When ZnScInS4 (Imma) is calculated with r2SCAN meta-GGA, the isochoric heat capacity (50 K) is 38.5 J/(mol K), the isochoric heat capacity (100 K) is 91.7 J/(mol K), the isochoric heat capacity (200 K) is 142.8 J/(mol K), the isochoric heat capacity (298 K) is 158.9 J/(mol K), the isochoric heat capacity (600 K) is 170.8 J/(mol K) and the isochoric heat capacity (1000 K) is 172.9 J/(mol K).
We ran r²SCAN+rVV10 on La3YS6 (R-3) and found that its isochoric heat capacity (50 K) is 69 J/(mol K), its isochoric heat capacity (100 K) is 151 J/(mol K), its isochoric heat capacity (200 K) is 214 J/(mol K), its isochoric heat capacity (298 K) is 232 J/(mol K), its isochoric heat capacity (600 K) is 245 J/(mol K) and its isochoric heat capacity (1000 K) is 248 J/(mol K).
We ran r²SCAN+U on BiNiO3 (R3) and found that its isochoric heat capacity (50 K) is 18.0 J/(mol K), its isochoric heat capacity (100 K) is 45.0 J/(mol K), its isochoric heat capacity (200 K) is 84.5 J/(mol K), its isochoric heat capacity (298 K) is 102.5 J/(mol K), its isochoric heat capacity (600 K) is 118.5 J/(mol K) and its isochoric heat capacity (1000 K) is 122.5 J/(mol K).
We ran r²SCAN+rVV10 on orthorhombic copper germanate (CuGeO3) and found that its isochoric heat capacity (50 K) is 15.5 J/(mol K), its isochoric heat capacity (100 K) is 39.0 J/(mol K), its isochoric heat capacity (200 K) is 71.5 J/(mol K), its isochoric heat capacity (298 K) is 91.0 J/(mol K), its isochoric heat capacity (600 K) is 113.5 J/(mol K) and its isochoric heat capacity (1000 K) is 120.5 J/(mol K).
We ran r2SCAN meta-GGA on Cr5SnSe8 (Cm) and found that its isochoric heat capacity (50 K) is 106 J/(mol K), its isochoric heat capacity (100 K) is 225 J/(mol K), its isochoric heat capacity (200 K) is 308 J/(mol K), its isochoric heat capacity (298 K) is 329 J/(mol K), its isochoric heat capacity (600 K) is 344 J/(mol K) and its isochoric heat capacity (1000 K) is 347 J/(mol K).
We ran r2SCAN meta-GGA on CuPdP2O7 (C2/c) and found that its isochoric heat capacity (50 K) is 30 J/(mol K), its isochoric heat capacity (100 K) is 74 J/(mol K), its isochoric heat capacity (200 K) is 138 J/(mol K), its isochoric heat capacity (298 K) is 178 J/(mol K), its isochoric heat capacity (600 K) is 236 J/(mol K) and its isochoric heat capacity (1000 K) is 258 J/(mol K).
When BaErCuSe3 (Cmcm) is calculated with r²SCAN+rVV10, the isochoric heat capacity (50 K) is 64.2 J/(mol K), the isochoric heat capacity (100 K) is 114.6 J/(mol K), the isochoric heat capacity (200 K) is 139.2 J/(mol K), the isochoric heat capacity (298 K) is 144.6 J/(mol K), the isochoric heat capacity (600 K) is 148.2 J/(mol K) and the isochoric heat capacity (1000 K) is 149.4 J/(mol K).
When AlSiAsSe (P3m1) is calculated with r²SCAN+rVV10, the isochoric heat capacity (50 K) is 23.6 J/(mol K), the isochoric heat capacity (100 K) is 48.0 J/(mol K), the isochoric heat capacity (200 K) is 76.4 J/(mol K), the isochoric heat capacity (298 K) is 87.6 J/(mol K), the isochoric heat capacity (600 K) is 96.4 J/(mol K) and the isochoric heat capacity (1000 K) is 98.4 J/(mol K).